Calculated properties

Task: estimate the r²SCAN result for Ti3ZnN (space group Cmcm).
Answer: interband ε$_{2}$ at 3 eV 14 and interband ε$_{2}$ at 5 eV 8.1